Calculated properties

compound  space group  system  functional  remark  result
LaYMg2Ag4  R-3m  -  r2SCAN  -  interband ε2 (0.5 eV) 49; interband ε2 (0.75 eV) 24; interband ε2 (1 eV) 19; interband ε2 (1.25 eV) 16; interband ε2 (1.5 eV) 16; interband ε2 (2 eV) 11
PtSnO3  R-3, rhombohedral  -  r²SCAN+rVV10  -  volume 16 Å³ per atom
Zn2TeS  P-4m2, tetragonal  -  HSE06+SOC  -  undoped Seebeck coefficient (900 K) -458 μV/K
Ag2BiScS4  P2/m, monoclinic  hole transport  r²SCAN+SOC  The undoped crystal's own electrons and holes change the coefficient by 10 μV/K or more up to 10¹⁸ per cm³ at 900 K, and the second set's often at heavier doping and lower temperature too. Those values hang on the gap, and on giving electrons and holes the same relaxation time. r2SCAN usually makes a gap too narrow. HSE06 gives these bands a gap of 1.15 eV  highest power factor over relaxation time (with a coefficient of at least 100 microvolt per K, 300 K) 22 ×10¹⁰ W/(m K² s)
LiInSn2(111) surface  P4/mmm, tetragonal  -  r2SCAN  -  work function 4.0 eV
AgPdO3  Cmmm, orthorhombic  -  r2SCAN  -  permittivity at 633 nm (ε1) 8.1; permittivity at 633 nm (ε2) 11
Ag(NH3)Br  P21/m  -  r²SCAN+rVV10  -  bulk modulus 20 GPa
V3Si(110) [Pm-3n]/K2S(111) [Fm-3m] junction  -  -  r²SCAN+rVV10  -  shortest distance across 2.43 Å; interface dipole 2.98 eV
Cd2Br3F  C2/m  -  r²SCAN+rVV10  -  energy above hull 49 meV/atom; cohesive energy 2.70 eV/atom; density 4.77 g/cm³
MnNi5Sb  P4/mmm  -  r2SCAN  -  permittivity at 633 nm (ε1) -12; permittivity at 633 nm (ε2) 25
CaLa2Pt2(101) surface  P4/mbm, tetragonal  14.4 Å thick film  r²SCAN+SOC  -  work function 2.8 eV
CaAgScS3  P21/m, monoclinic  -  r²SCAN+SOC  -  valence spin splitting 0.00 meV; valence spin splitting coefficient α 0.00 eV Å; conduction spin splitting 0.00 meV; conduction spin splitting coefficient α 0.00 eV Å
In4Bi2SeS  F222  -  HISS  -  density of states within about 0.4 eV of the Fermi level 0.248 states/eV per atom; energy of mixing from In2BiSe and In2BiS in the I41/amd structure 1.739 meV/atom
Ba2RhAg  Amm2, orthorhombic  -  r2SCAN  -  formation energy -0.2 eV per atom
VPd  -  film with its surfaces parallel to the (001) planes, about 12 Å thick, with nickel in place of the outermost palladium  r2SCAN  -  density of states within about 0.2 eV of the Fermi level 1.244 states/eV per atom
C-type AlP3O9  Cc, monoclinic  -  r2SCAN  -  static dielectric constant 6
La3AgZn8  R3m, rhombohedral  -  r2SCAN  -  colour CIELAB (L*) 85; colour CIELAB (a*) 2; colour CIELAB (b*) 0.00; colour CIELAB (C*) 2
silicon aluminum titanium oxide glass (Si0.78Al0.12Ti0.1O1.94)  -  -  HSE06  a learned potential made the glass  calculated gap with tail states 4.915 eV
ZnNi9O10  P-1, triclinic  -  r²SCAN+U  -  isochoric specific heat at 298 K 0.537 J/(g K)
Rb2Y2SeS3  P3m1, trigonal  -  r²SCAN+rVV10  -  field gradient Vzz (Se) 1.14 ×10²¹ V/m²; field gradient's asymmetry (Se) 0.00
La5YAg4(110) surface  P4/mmm, tetragonal  5.3 Å thick film  HSE06  doubtful: it includes the strain energy of another functional's geometry  surface energy 0.8 J/m²
TlSrNbS4  P21/m, monoclinic  -  r²SCAN+rVV10  -  mean Bader charge (Tl) 0.69 e; mean Bader charge (Sr) 1.56 e; mean Bader charge (Nb) 1.89 e; mean Bader charge (S) -1.03 e
Sc3Cu3Ga8  Immm, orthorhombic  -  r2SCAN  -  interband ε2 (0.5 eV) 55; interband ε2 (0.75 eV) 38; interband ε2 (1 eV) 39; interband ε2 (1.25 eV) 36; interband ε2 (1.5 eV) 32; interband ε2 (2 eV) 30
Lu2Se3  P-3m1, trigonal  -  PBEsol  -  volume 27 Å³ per atom